| Formula | Symmetry | Method | Result |
|---|---|---|---|
| Pb1 Si1 Sn2 | P-6m2 | r2SCAN+SOC | conventional cell volume 258.8 Å³; number of atoms in the cell 8 |
| Hg2CdTe3 | P3m1 | MACE-MPA-0 (machine-learned potential) | unit cell volume 221.7 Å³; number of formula units Z 1 |
| Ca1 F6 Sn1 | P312 | DFT (LDA) | unit cell volume (8 atoms) 113.7 Å³; volume per atom 14.22 Å³ |
| Ga1 Pd2 Sc3 Sn3 | P-6 | r2SCAN+SOC | unit cell volume (Z = 1) 180.5 Å³ |
| Zr2Mo3C5 | P-6m2 | DFT (LDA) | unit cell volume (Z = 1) 108.2 Å³ |
| Sc3 Si1 Te2 | C2/m | DFT-r2SCAN | volume of the conventional unit cell 574.3 Å³; number of atoms in the cell 24 |
| Te2 Zr1 | Fd-3m | DFT-HSE06 | unit-cell volume 1532 Å³; number of formula units Z 16; volume per atom 31.92 Å³ |
| Zr4Ni4LiAg | P4/m | SOGGA | cell volume (10 atoms) 160.9 Å³; volume per atom 16.09 Å³ |
| Mg3 O4 Zn1 | Pmmm | PET-MAD-S 1.6 (machine-learned potential) | unit cell volume (8 atoms) 75.12 Å³ |
| Co1 Dy1 Ge2 Y2 | Pnma | DFT-PBE | cell volume V (24 atoms) 532.3 Å³ |
| Co4 Ni3 Pd3 | P3m1 | SevenNet-l3i5 (machine-learned potential) | conventional cell volume 124.9 Å³; number of formula units Z 1 |
| Au2 B2 Ba1 | I4/mmm | MACE-MPA-0 (machine-learned potential) | volume of the unit cell (10 atoms) 202.5 Å³ |
| SrAgGa | Imm2 | DFT-r2SCAN | volume of the unit cell 291.9 Å³; number of formula units Z 4 |
| Ni3 Ta1 | Fmmm | DFT (LDA) | unit cell volume (16 atoms) 185.7 Å³ |
| SnMoSe5 | P1 | r2SCAN+rVV10 | unit-cell volume 738.6 Å³; number of formula units Z 4 |
| Mn2F5 | P-1 | r2SCAN+U | unit cell volume (Z = 2) 186.5 Å³ |
| rock-salt NaF | Fm-3m | LAK | conventional cell volume (Z = 4) 93.44 Å³ |
| As1 Ga4 P3 | Pmm2 | DFT-r2SCAN | unit-cell volume (8 atoms) 166.7 Å³; volume per atom 20.84 Å³ |
| As2 La3 S1 | Immm | DFT-r2SCAN | volume of the conventional unit cell (12 atoms) 341.3 Å³; volume per atom 28.44 Å³ |
| O2 Te1 | P4_2/mbc | r2SCAN+D3(BJ) | cell volume V 384.6 Å³; number of formula units Z 8 |
| Co2 In1 Li1 Rh4 Sn2 Ti2 | I4/mmm | DFT-PBEsol | volume of the conventional unit cell 347.3 Å³; number of atoms in the cell 24 |
| Ag2 B1 Ga1 O4 | I-4 | DFT-HSE06 | volume of the conventional unit cell (Z = 2) 180.8 Å³ |
| CsHfBr3 | P63/mmc | DFT-r2SCAN | unit-cell volume (10 atoms) 327.8 Å³; volume per atom 32.78 Å³ |
| NbRuCo2 | P4/mmm | PET-OMat-S (machine-learned potential) | unit cell volume (4 atoms) 52.19 Å³; volume per atom 13.05 Å³ |
| In1 Sb1 | Pmmn | CHGNet 0.3.0 (machine-learned potential) | unit-cell volume (4 atoms) 117.8 Å³; volume per atom 29.44 Å³ |
| Au1 Mg2 Y1 | Cmcm | DFT-PBEsol | unit cell volume (Z = 4) 356.3 Å³ |
| O6 Sr2 Ti1 Zr1 | I4/m | SevenNet-l3i5 (machine-learned potential) | unit cell volume 266.1 Å³; number of atoms in the cell 20 |
| Ga5 Zn2 | C2/c | DFT-r2SCAN | conventional cell volume (28 atoms) 480.2 Å³ |
| As2 Au1 Ba2 Li1 | P-6m2 | DFT-r2SCAN | cell volume (Z = 1) 165.8 Å³ |
| Cs1 I6 La1 Na2 | R3 | PET-OMat-S (machine-learned potential) | cell volume V (hexagonal axes, Z = 3) 1425 Å³; volume per atom 47.51 Å³ |
| Au1 Br2 Rb3 | Immm | BEEF-vdW | unit-cell volume 549.1 Å³; number of formula units Z 2 |
| Br1 I5 Na6 | C2/m | r2SCAN+rVV10 | cell volume (24 atoms) 756.5 Å³; volume per atom 31.52 Å³ |